{"formula": "Sr2AuSb2", "sg": "C2/m", "xc": "r2SCAN+rVV10", "mean Bader charge (Sr) [e]": 1.42, "mean Bader charge (Au) [e]": -0.93, "mean Bader charge (Sb) [e]": -0.95}
{"formula": "monoclinic CuTa2Te4", "sg": "No. 6", "xc": "DFT (r2SCAN)", "mean interband ε2 from 800 to 2500 nm": 16}
{"formula": "NdB3O6", "sg": "C2/c", "case": "interstitial O", "xc": "hybrid DFT (HSE06)", "remark": "further charges may be stable; 4f levels left out", "transition level above valence band (0/-2) [eV]": 2.10, "transition level below conduction band (0/-2) [eV]": 5.28}
{"formula": "LuZnPO", "sg": "R-3m", "case": "at 300 K", "xc": "DFT (r2SCAN)", "lattice thermal conductivity within one 100 nm grain (a) [W/(m K)]": 4.8, "lattice thermal conductivity within one 100 nm grain (b) [W/(m K)]": 4.8, "lattice thermal conductivity within one 100 nm grain (c) [W/(m K)]": 2.2}
{"formula": "tetragonal ZrScInAl", "sg": "No. 139", "xc": "DFT-PBEsol", "volume [Å³ per atom]": 20.0}
{"formula": "orthorhombic Ba2Ag5Al4Ge", "sg": "No. 38", "xc": "DFT (r2SCAN)", "formation energy [eV per atom]": -0.31}
{"formula": "orthorhombic CaMgB14", "sg": "No. 74", "xc": "DFT (r2SCAN)", "rms displacement along one axis at 298 K (Ca) [Å]": 0.073, "rms displacement along one axis at 298 K (Mg) [Å]": 0.070, "rms displacement along one axis at 298 K (B) [Å]": 0.057}
{"formula": "Ta3V3MoSe14", "sg": "R3", "xc": "r2SCAN+D4", "barrier to sliding [meV/Å²]": 1.31}